First-principles data

GFN1-xTB (tight binding) gives GaAl5P5Sb (space group P3m1, no. 156) a volume of the conventional unit cell of 266.7 Å³ and a number of atoms in the cell of 12.

r2SCAN+D3(BJ) gives fcc argon a volume of the conventional unit cell (4 atoms) of 148.5 Å³.

SevenNet-0 (machine-learned potential) gives GeSiO4 (space group C2221, no. 20) a unit cell volume of 773.8 Å³ and a number of atoms in the cell of 48.

r2SCAN meta-GGA gives TiRu2Ni (space group P4/mmm, no. 123) a volume of the conventional unit cell of 52.66 Å³ and a number of formula units Z of 1.

DFT (PBEsol) gives La4Al4SeS (space group C2/m, no. 12) a conventional cell volume of 504.5 Å³ and a number of formula units Z of 2.

r2SCAN meta-GGA gives V8Ga (space group I4/mmm) a cell volume V (18 atoms) of 243.9 Å³.

SevenNet-l3i5 (machine-learned potential) predicts that strontium aluminum tantalate (space group P4/mmm, no. 123) has a cell volume of 123.9 Å³, a number of atoms in the cell of 10 and a volume per atom of 12.39 Å³.

r2SCAN meta-GGA predicts that Mg3SiSe4Br2 (space group Pnma, no. 62) has a unit cell volume (40 atoms) of 971.2 Å³.